Computed values

r²SCAN+rVV10 run on cubic AgBr (110)/rhombohedral CaSnO3 (10-14) stack, lattice match 3 finished: work of separation W_sep = 0.977 J/m^2, shortest distance across the interface = 2.20 Å, interface dipole = 0.408 eV
r²SCAN+rVV10 shifted to the HSE06 gap run on C12H13O9Rb (space group P-1) finished: static refractive index n(0) = 1.64, high-frequency dielectric constant = 2.70, optical constant n at 589 nm = 1.66, long-wavelength birefringence = 0.051, optical anisotropy Δn (589 nm) = 0.052, Abbe number Vd = 53
r²SCAN with HSE06 band edges run on monoclinic yttrium ultraphosphate (YP5O14) (space group C2/c, No. 15), fluorine-for-oxygen substitution, Wyckoff position 8f (0.08, 0.07, 0.09), at the chemical potential limit most favorable to the defect finished: formation energy (EF = Eg/2) = 0.96 eV
r2SCAN run on monoclinic V4Ga3Al (space group Pm, No. 6) finished: average volume per atom = 14.5 Å³ per atom
r2SCAN run on cubic ScHfPt6 (space group Fm-3m, No. 225) finished: formation energy from the elements = -1.16 eV/atom
r²SCAN with HSE06 band edges run on cubic Zn8TeSe7 (space group F-43m, No. 216), selenium self-interstitial finished: ZPL of the conduction-band-to-defect transition (initial charge state +1) = 1.86 eV, E_rel (e⁻ capture at q = +1) = 0.26 eV, ⟨ħω⟩ (e⁻ capture, initial q = +1) = 22 meV, lower bound on the HR factor for electron capture at charge +1 = 12.2, classical NMP barrier (e⁻ capture, initial charge state +1) = 2.41 eV, PL peak position for radiative electron capture by the +1 charge state = 1.59 eV
r²SCAN+U run on monoclinic AgZnNi2F8 (space group C2/m, No. 12) finished: rms displacement u_rms of Ni along [100] at T = 298 K = 0.079 Å, square root of the b-axis mean-square displacement of Ni at 298 K = 0.089 Å, square root of the c-axis mean-square displacement (MSD) of Ni at 298 K = 0.078 Å, rms displacement u_rms of F along [100] at T = 298 K = 0.114 Å, square root of the b-axis mean-square displacement of F at 298 K = 0.127 Å, square root of the c-axis mean-square displacement (MSD) of F at 298 K = 0.098 Å
r²SCAN+rVV10 with HSE06 band edges run on monoclinic Ca2BiF (space group P21/c, No. 14), calcium monovacancy, Wyckoff position 4e at (0.04, 0.24, 0.38) (remark: further charges may be stable) finished: transition level ε(-/2-) measured from the VBM = 0.33 eV, transition level ε(-/2-) measured down from the CBM = 1.23 eV
r²SCAN+U run on Rb2U3MoO12 (space group C2/m) finished: distance to the convex hull = 92 meV per atom, density = 5.96 g/cm^3
r2SCAN run on orthorhombic Ti2Sn3 (space group Cmce, No. 64), (111)-oriented surface finished: work function Φ = 4.48 eV
r²SCAN+D3(BJ) run on trigonal Nb3W9S16Cl2Te6 (space group P3, No. 143), closely spaced dopants finished: density of states within about 0.4 eV of the Fermi energy = 0.266 states/eV per atom
r2SCAN run on orthorhombic Hf2Ir2Al (space group Immm, No. 71) finished: nearest-neighbour bond length d(Ir–Al) = 2.52 Å, nearest-neighbour bond length d(Hf–Ir) = 2.75 Å
r2SCAN run on tetragonal SrTe3O8 (space group P42/m, No. 84), (211)-oriented surface, outermost layer a half-occupied layer of O, subsurface Te (out of TeO), O (out of TeO), a half-occupied layer of O and SrO, from the bulk band edges finished: CBM depth below vacuum = 3.08 eV
r²SCAN+rVV10 run on rhombohedral In4SnSe8 (space group R3m, No. 160) finished: nearest-neighbour bond length d(In–Se) = 2.58 Å, nearest-neighbour bond length d(Sn–Se) = 2.65 Å
r2SCAN run on Sr8Al12O24TeSe (space group P-43m), (310) surface (remark: perhaps lowered by a distortion) finished: surface energy σ = 1.36 J/m^2
r2SCAN run on alpha-V3S finished: phonon free energy Fph(50 K) = 48 meV per atom, phonon free energy Fph(100 K) = 47 meV per atom, phonon free energy Fph(200 K) = 37 meV per atom, phonon free energy Fph(298 K) = 17 meV per atom, phonon free energy Fph(600 K) = -82 meV per atom, phonon free energy Fph(1000 K) = -272 meV per atom
PBEsol+DMFT run on trigonal InMnVH6 (space group P312, No. 149) finished: largest lasting magnetic moment of any d shell in the paramagnetic regime = 0.998 μB, maximum equal-time d-shell moment = 1.930 μB
r²SCAN+rVV10 run on tetragonal Hf3Ge (100)/cubic HfMo2 (100) stack finished: work of separation W_sep = 4.63 J/m^2, shortest distance across the interface = 2.56 Å, contact potential Vc = 0.33 eV
r²SCAN+rVV10 run on tetragonal Pd2Ge (space group I4/mmm, No. 139) finished: formation energy from the elements = -0.44 eV/atom
PBEsol run on orthorhombic HfTa2Ge2Si4 (space group C222, No. 21) finished: wavenumber of the lowest-lying optical phonon at the Brillouin zone centre (negative if imaginary) = 86.00 cm^-1, e-ph coupling constant = 0.246, electron mean free path at 300 K = 16.30 nm
r2SCAN run on orthorhombic SrPt2Ga5 (space group Immm, No. 71) finished: CIELAB lightness L* = 84, CIE 1976 a* coordinate = 1, CIE 1976 b* coordinate = 4, chroma C* = 4
rSCAN run on rhombohedral Sn3Ge5 (space group R3m, No. 160) finished: calculated VBM–CBM gap = 0.00 eV
r²SCAN with HSE06 band edges run on monoclinic ZrO2 (space group P21/c), Se on O's site, site 4e at 0.43 0.17 0.66, in the growth that favours it most (remark: further charges may be stable) finished: defect formation energy ΔHD,q (q = +4, EF = EV) = -4.75 eV, defect formation energy ΔHD,q (q = +3, EF = EV) = -2.87 eV, defect formation energy ΔHD,q (q = +2, EF = EV) = -1.47 eV, defect formation energy ΔHD,q (q = +1, EF = EV) = 1.05 eV, defect formation energy ΔHD,q (q = 0, EF = EV) = 3.06 eV, defect formation energy ΔHD,q (q = -1, EF = EV) = 8.42 eV
perturbation theory (r²SCAN) run on orthorhombic Na6LaSb3 (space group Immm, No. 71) finished: high-frequency dielectric constant used as input to AMSET = 9.8
r2SCAN run on GaAl4N5 (space group I4/m), at 4 GPa finished: wavenumber of the lowest-lying optical phonon at the Brillouin zone centre (negative if imaginary) = 257.5 cm^-1, average lattice thermal conductivity at 300 K = 34.88 W/mK, κ_lat ⊥ c at 300 K = 35.27 W/mK, lattice thermal conductivity κL along c at 300 K = 34.11 W/mK, average κL at 300 K (isotopically pure) = 35.17 W/mK
r2SCAN run on orthorhombic Li2CuBr2Cl (space group Cmc21, No. 36) finished: Cu NQCC (absolute value) = 4.21 MHz, max. NQR freq. (Cu) = 2.15 MHz, electric field gradient (EFG) Vzz at bromine nuclei = 8.78 ×10²¹ V/m², EFG asymmetry parameter η at the Br site = 0.04, Br NQCC (absolute value) = 65.6 MHz, max. NQR freq. (Br) = 32.8 MHz
r2SCAN run on orthorhombic Cu3CoFe8O16 (space group Pmna, No. 53) finished: average volume per atom = 10.5 Å³ per atom
r2SCAN run on rhombohedral Fe6NiPt12 (space group R-3, No. 148) finished: calculated VBM–CBM gap = 0.00 eV
r²SCAN+rVV10 run on tetragonal Ba2TeF2 (space group I4/mmm, No. 139), (101)-oriented surface, outermost layer a half-occupied layer of Te, subsurface F, from the bulk band edges finished: surface ionisation energy = 5.28 eV
r2SCAN run on Heusler Pd2HfGa finished: nearest-neighbour bond length d(Pd–Ga) = 2.76 Å, nearest-neighbour bond length d(Pd–Hf) = 2.76 Å
r²SCAN+rVV10 run on tetragonal LiCdPSe4 (space group I-4, No. 82) finished: distance to the convex hull = 49 meV per atom, cohesive energy = 3.04 eV/atom, density = 4.19 g/cm^3
r2SCAN run on trigonal Ga5AlP4As2 (space group P3m1, No. 156), uniaxial strain ∥ [11-20]: -1% finished: wavenumber of the lowest-lying optical phonon at the Brillouin zone centre (negative if imaginary) = 44.66 cm^-1